{"formula": "AsCoNa", "sg": "P4/nmm, tetragonal", "case": "double counting: fixed, bands: r2scan, kelvin: 600, wavelength: 5000", "xc": "r2SCAN+DMFT at 600 K with no U on the anions and a fixed double counting", "paramagnet's gap in DMFT's optics [eV]": 0.0, "reflectance at 5000 nm by DMFT [%]": 88, "absorption coefficient at 5000 nm by DMFT [per μm]": 29.8, "weight of the conductivity under 0.5 eV by DMFT, as a share of the bands' [%]": 91, "solar absorptance of a flat surface by DMFT [%]": 56, "daylight transmittance of a metal's 10 nm film by DMFT [%]": 60}